First-principles data

[DFT-r2SCAN] niobium tin carbide MAX phase: volume of the unit cell = 127.2 Å³, number of atoms in the cell = 8
[DFT-PBE] β-nickel(II) sulfide: conventional cell volume (hexagonal axes, Z = 9) = 250.4 Å³, volume per atom = 13.91 Å³